{"formula": "tetragonal Ag4Au4Sn", "sg": "I4/mmm, tetragonal", "xc": "DFT-r2SCAN", "energy above hull [meV/atom]": 38, "cohesive energy [eV/atom]": 3.21, "states at Fermi level [per eV per atom]": 0.27, "unenhanced Sommerfeld coefficient [mJ/(mol K²)]": 5.85, "density [g/cm³]": 13.69, "formation energy with spin-orbit coupling [eV/atom]": -0.044}